Simulation summary

Within r2SCAN, Ca$_3$SrBa (space group Cmcm, #63) is found to have an energy above hull (E$_{hull}$) of 30 meV per atom, a crystal binding energy relative to isolated atoms of 1.99 eV atom⁻¹ and a density ρ of 2.31 g/cc.
NpRhCd$_2$O$_8$ (space group Cmmm, #65) was studied in r2SCAN, where its energy above hull (E$_{hull}$) equals 121 meV per atom, its crystal binding energy relative to isolated atoms equals 4.46 eV atom⁻¹, its density ρ equals 7.25 g/cc and its formation energy with SOC equals -1.604 eV atom⁻¹.
barium amide (Ba(NH$_2$)$_2$) (space group I4$_1$/amd, #141) was studied in r2SCAN, where its energy above hull (E$_{hull}$) equals 16 meV per atom, its crystal binding energy relative to isolated atoms equals 3.59 eV atom⁻¹ and its density ρ equals 2.78 g/cc. Experimentally, Ba(NH2)2 (Cc) has a density of 3.38 g/cm³ (pycnometry).
Within r2SCAN+rVV10, C$_{16}$H$_{10}$Se$_4$ (space group P2$_1$/c, #14) is found to have an energy above hull (E$_{hull}$) of 230 meV per atom, a crystal binding energy relative to isolated atoms of 5.13 eV atom⁻¹ and a density ρ of 2.41 g/cc.
Within r2SCAN+U+rVV10, RhCuTlCl$_6$ (space group C2, #5) is found to have an energy above hull (E$_{hull}$) of 55 meV per atom, a density ρ of 4.21 g/cc and a formation energy with SOC of -0.831 eV atom⁻¹.
Within r2SCAN+rVV10, Na3PaSn2Se6 (space group C2/m) is found to have an energy above hull (E$_{hull}$) of 2 meV per atom, a crystal binding energy relative to isolated atoms of 3.96 eV atom⁻¹, a density ρ of 5.34 g/cc and a formation energy with SOC of -1.177 eV atom⁻¹.
Bi$_2$Ca$_2$Ba (space group P$\bar{3}$m1, #164) was studied in r2SCAN+rVV10, where its energy above hull (E$_{hull}$) equals 0.0 meV per atom, its crystal binding energy relative to isolated atoms equals 3.48 eV atom⁻¹, its density ρ equals 5.26 g/cc and its formation energy with SOC equals -1.111 eV atom⁻¹.
Within r2SCAN, Ni$_2$Rb$_5$O$_4$ (space group P$\bar{1}$, #2) is found to have an energy above hull (E$_{hull}$) of 23 meV per atom, a crystal binding energy relative to isolated atoms of 3.39 eV atom⁻¹ and a density ρ of 4.07 g/cc.